compound	symmetry	case	functional	remark	result
AsO4Rh	No. 109	holes	r²SCAN with spin–orbit coupling	The undoped crystal's own electrons and holes change the coefficient by 10 μV/K or more up to 10¹⁹ per cm³ at 300 K, up to 10²⁰ at 600 K and up to 10²¹ at 900 K, and the second set's often at heavier doping and lower temperature too. Those values, of which some even have their sign reversed, hang on the gap, and on giving electrons and holes the same relaxation time. r2SCAN usually makes a gap too narrow. HSE06 gives these bands a gap of 1.50 eV	S (900 K, doping 1e+18 cm⁻³) -164 uV/K; S (900 K, doping 1e+19 cm⁻³) -161 uV/K; S (900 K, doping 1e+20 cm⁻³) -87 uV/K; S (900 K, doping 1e+21 cm⁻³) 203 uV/K
potassium hexafluoroniobate	No. 132	electron carriers	HSE06 with spin–orbit coupling	The electrons are so heavy that they may hop rather than move in bands, which the calculation assumes	S (900 K, doping 1e+18 cm⁻³) -889 uV/K; S (900 K, doping 1e+19 cm⁻³) -690 uV/K; S (900 K, doping 1e+20 cm⁻³) -492 uV/K; S (900 K, doping 1e+21 cm⁻³) -291 uV/K
lead sulfate	No. 62	holes	r²SCAN with spin–orbit coupling	-	S (900 K, doping 1e+18 cm⁻³) 820 uV/K; S (900 K, doping 1e+19 cm⁻³) 621 uV/K; S (900 K, doping 1e+20 cm⁻³) 423 uV/K; S (900 K, doping 1e+21 cm⁻³) 226 uV/K
strontium tetrafluoroborate	No. 164	holes	HSE06 with spin–orbit coupling	The holes are so heavy that they may hop rather than move in bands, which the calculation assumes	S (900 K, doping 1e+18 cm⁻³) 912 uV/K; S (900 K, doping 1e+19 cm⁻³) 714 uV/K; S (900 K, doping 1e+20 cm⁻³) 516 uV/K; S (900 K, doping 1e+21 cm⁻³) 317 uV/K
silver mercury gallium sulfide (AgHg2GaS4)	No. 121	electron carriers	HSE06 with spin–orbit coupling	-	S (900 K, doping 1e+18 cm⁻³) -383 uV/K; S (900 K, doping 1e+19 cm⁻³) -198 uV/K; S (900 K, doping 1e+20 cm⁻³) -71 uV/K
CN2O2Sm2	No. 164	holes	r²SCAN with spin–orbit coupling	-	S (900 K, doping 1e+18 cm⁻³) 849 uV/K; S (900 K, doping 1e+19 cm⁻³) 651 uV/K; S (900 K, doping 1e+20 cm⁻³) 452 uV/K; S (900 K, doping 1e+21 cm⁻³) 256 uV/K
RhSiTe	No. 14	holes	r²SCAN with spin–orbit coupling	The undoped crystal's own electrons and holes change the coefficient by 10 μV/K or more up to 10¹⁸ per cm³ at 600 K and up to 10¹⁹ at 900 K, and the second set's often at heavier doping and lower temperature too. Those values hang on the gap, and on giving electrons and holes the same relaxation time. r2SCAN usually makes a gap too narrow. HSE06 gives these bands a gap of 0.95 eV	S (900 K, doping 1e+18 cm⁻³) 160 uV/K; S (900 K, doping 1e+19 cm⁻³) 423 uV/K; S (900 K, doping 1e+20 cm⁻³) 324 uV/K; S (900 K, doping 1e+21 cm⁻³) 146 uV/K
BCa2ClN2	No. 62	holes	HSE06 with spin–orbit coupling	-	S (900 K, doping 1e+18 cm⁻³) 820 uV/K; S (900 K, doping 1e+19 cm⁻³) 621 uV/K; S (900 K, doping 1e+20 cm⁻³) 423 uV/K; S (900 K, doping 1e+21 cm⁻³) 225 uV/K
titanium tin oxide (TiSn2O6)	No. 136	electron carriers	r²SCAN with spin–orbit coupling	-	S (900 K, doping 1e+18 cm⁻³) -678 uV/K; S (900 K, doping 1e+19 cm⁻³) -481 uV/K; S (900 K, doping 1e+20 cm⁻³) -288 uV/K; S (900 K, doping 1e+21 cm⁻³) -129 uV/K
lead titanium oxide (Pb2TiO4)	No. 62	holes	HSE06 with spin–orbit coupling	-	S (900 K, doping 1e+18 cm⁻³) 747 uV/K; S (900 K, doping 1e+19 cm⁻³) 548 uV/K; S (900 K, doping 1e+20 cm⁻³) 351 uV/K; S (900 K, doping 1e+21 cm⁻³) 164 uV/K
rubidium cadmium oxide (Rb2CdO2)	No. 60	holes	r²SCAN with spin–orbit coupling	The holes are so heavy that they may hop rather than move in bands, which the calculation assumes	S (900 K, doping 1e+18 cm⁻³) 870 uV/K; S (900 K, doping 1e+19 cm⁻³) 672 uV/K; S (900 K, doping 1e+20 cm⁻³) 474 uV/K; S (900 K, doping 1e+21 cm⁻³) 276 uV/K
Ta3SBr7	Cm	electrons	HSE06 with spin–orbit coupling	-	S (900 K, doping 1e+18 cm⁻³) -753 uV/K; S (900 K, doping 1e+19 cm⁻³) -560 uV/K; S (900 K, doping 1e+20 cm⁻³) -361 uV/K; S (900 K, doping 1e+21 cm⁻³) -157 uV/K